{"formula": "S4 Sn1 Zr1", "sg": "C2/m, No. 12", "xc": "r2SCAN+rVV10", "E above hull [meV atom⁻¹]": 67, "cohesion energy [eV per atom]": 4.72, "density [g/cm³]": 4.04, "heat of formation with spin-orbit effects included [eV per atom]": -1.089}
{"formula": "Ba2RuAlO6", "sg": "Fm-3m", "case": "+1.5% shear strain between [110] and [001]", "xc": "HSE12", "remark": "not the ground state; without LO-TO splitting", "ω_max(Γ) [cm^-1]": 763}
{"formula": "Cs2Cu3O2Br", "sg": "P-3m1", "xc": "r2SCAN+rVV10", "net spin moment [μB per atom]": 0.00}
{"formula": "Mo1 N1 Zr2", "sg": "Immm, No. 71", "xc": "HSE06", "density of states within about 0.2 eV of the Fermi energy [states/eV per atom]": 0.543, "mean Fermi velocity ⟨vF⟩ [10⁵ m/s]": 3.504}
{"formula": "Cl6 Cr1 K1 Mn1", "sg": "P-31c, No. 163", "xc": "r2SCAN+U+rVV10", "me* [m_e]": 25.00}
{"formula": "NaCl-type scandium bismuthide", "xc": "r2SCAN, for the best-conducting or the mean polarisation", "remark": "above a zero of ε1 at 0.53 eV that is too damped to count", "lowest plasmon energy (best-conducting or mean polarization) [eV]": 15.27}
{"formula": "Cr2 Li1 N3", "sg": "Imm2, No. 44", "xc": "PBEsol", "formation energy from the elements [eV per atom]": -0.57}
{"formula": "CaMg2Ir", "sg": "Cmcm", "xc": "r2SCAN", "unit-cell parameter a [Å]": 4.243, "unit-cell edge length b [Å]": 10.38, "c [Å]": 8.006, "density [g/cm³]": 5.290, "nearest-neighbor distance averaged over all atoms [Å]": 2.781}
{"formula": "Ga1 Ta1 V2", "sg": "P4/mmm, No. 123", "xc": "r2SCAN", "ρλ product along the least favorable axis [×10⁻¹⁶ Ω m²]": 36.7}
{"formula": "Ge4 In1 Pd2 Y4", "sg": "C2/m, No. 12", "xc": "r2SCAN", "stiffness coefficient c46 [GPa]": 8.6}
{"formula": "Rh1 Ti1", "sg": "P4/mmm, No. 123", "case": "ε_[001] = -3%, uniaxial", "xc": "HSE06", "mean Fermi velocity ⟨vF⟩ [10⁵ m/s]": 5.667}
{"formula": "SrSiOSe2", "sg": "P212121", "xc": "SevenNet-0 (machine-learned potential)", "bulk modulus [GPa]": 26}
{"formula": "half-Heusler TmAuSn", "xc": "r2SCAN + SOC", "remark": "The undoped crystal's own electrons and holes change the coefficient by 10 μV/K or more up to 10²⁰ per cm³ at 300 K, up to 10²⁰ at 600 K and up to 10²⁰ at 900 K, and the second set's often at heavier doping and lower temperature too. Those values, of which some even have their sign reversed, hang on the overlap, and on giving electrons and holes the same relaxation time. r2SCAN can close a real gap. In the DFT code and without spin-orbit coupling, HSE06 gives these bands a gap of 0.19 eV", "Seebeck coefficient S (undoped, DOS scattering, 300 K) [μV/K]": 40, "Seebeck coefficient S (undoped, DOS scattering, 600 K) [μV/K]": 30, "Seebeck coefficient S (undoped, DOS scattering, 900 K) [μV/K]": 21}
{"formula": "Ca1 O6 Pt3", "sg": "Cmmm, No. 65", "xc": "r2SCAN", "direction-averaged CLTE at 300 K (full QHA with r2SCAN) [ppm/°C]": 5.3, "fraction of the positive contribution to thermal expansion canceled by modes with negative Grüneisen parameters at 300 K (r2SCAN) [%]": 2, "lattice heat conductivity over linear thermal expansivity (λ_lat/α) at 300 K with the r2SCAN functional [MW/m]": 8.24}
{"formula": "MnGa2O4 (manganese gallate)", "sg": "C2/m, No. 12", "xc": "BEEF-vdW", "remark": "not the ground state; doubtful: it includes the strain energy of another functional's geometry", "formation energy from the elements [eV per atom]": -1.68}
{"formula": "Ru2ZrSi", "sg": "Fm-3m", "case": "electrons", "xc": "r2SCAN + SOC", "remark": "The undoped crystal's own electrons and holes change the coefficient by 10 μV/K or more up to 10¹⁹ per cm³ at 600 K and up to 10²⁰ at 900 K, and the second set's often at heavier doping and lower temperature too. Those values, of which some even have their sign reversed, hang on the gap, and on giving electrons and holes the same relaxation time. HSE06 gives these bands a gap of 0.89 eV", "maximum power factor per unit relaxation time (PF/τ) at 300 K [×10¹⁰ W/(m K² s)]": 40, "maximum power factor per unit relaxation time (PF/τ) at 600 K [×10¹⁰ W/(m K² s)]": 82, "maximum power factor per unit relaxation time (PF/τ) at 900 K [×10¹⁰ W/(m K² s)]": 110}